Simulation summary

r²SCAN gives BeHCl (No. 24) a conventional cell volume of 181.4 Å³, a number of formula units Z of 4 and a volume per atom of 15.12 Å³.
PET-OMat-S (machine-learned potential) predicts that LaAl2P (No. 180) has a conventional cell volume of 261.8 Å³ and a number of atoms in the cell of 12.
LDA gives Ga2AlN3 (No. 119) a conventional cell volume of 129.7 Å³ and a number of formula units Z of 2.
rev-vdW-DF2 gives ScTe3 (No. 11) a conventional cell volume (Z = 2) of 223.8 Å³.
PET-OMAD-S (machine-learned potential) predicts that Mg2NF (No. 166) has a conventional cell volume (hexagonal axes, 12 atoms) of 132.2 Å³ and a volume per atom of 11.02 Å³.
r2SCAN+rVV10 predicts that Ba3MgCdSb2Te2 (No. 160) has a conventional cell volume (hexagonal axes) of 996.0 Å³ and a number of formula units Z of 3.
HSE06 gives SrZnOTe (P63mc) a conventional cell volume of 188.9 Å³ and a number of atoms in the cell of 8.
r2SCAN0 gives NaZnHgGaO4 (No. 82) a conventional cell volume (Z = 2) of 215.1 Å³.
CHGNet 0.3.0 (machine-learned potential) predicts that CdZn2O3 (Cm) has a conventional cell volume of 331.7 Å³ and a number of atoms in the cell of 24.
PBEsol gives Ta2Ru3IrCo2 (No. 25) a conventional cell volume (8 atoms) of 108.2 Å³.
PBE predicts that Cs2Zn3N2S (No. 191) has a conventional cell volume (Z = 1) of 250.1 Å³.
LDA predicts that δ-AuSn (P63/mmc) has a conventional cell volume of 87.80 Å³, a number of atoms in the cell of 4 and a volume per atom of 21.95 Å³.